Computed values

Crystal & Symmetry & Case & Functional & Remark & Result \\
\hline
GeNbRh & F$\bar{4}$3m, cubic & Ga substitutional on Ge, in the growth that favours it most & r2SCAN with HSE06 band edges & - & E$_{form}$ at the VBM (q = 0) 1.26 eV; E$_{form}$ at the VBM (q = -1) 1.27 eV \\
beta-Li$_3$O$_4$P & - & Ca substitutional on Li, site 2a at 0 0.16 0, in the growth that favours it most & r2SCAN with HSE06 band edges & - & E$_{form}$ at the VBM (q = +1) -3.24 eV; E$_{form}$ at the VBM (q = 0) 3.83 eV; E$_{form}$ at the VBM (q = -1) 9.93 eV \\
SSeW & P$\bar{6}$m2, hexagonal & Se antisite on the W site, site 1d at 1/3 2/3 0.5, in the growth that favours it most & r2SCAN+rVV10 with HSE06 band edges & - & E$_{form}$ at the VBM (q = 0) 3.60 eV; E$_{form}$ at the VBM (q = -1) 4.58 eV; E$_{form}$ at the VBM (q = -2) 6.06 eV \\
In2TiO5 & Pnma & Er on In's site, site 4c at 0.1 0.25 0.08, in the growth that favours it most & r2SCAN with HSE06 band edges & further charges may be stable & E$_{form}$ at the VBM (q = 0) 0.20 eV \\